formula; symmetry; functional; average volume per atom [Å3/atom]
BiCuCa; P6_3/mmc, no. 194; r²SCAN+rVV10; 24.4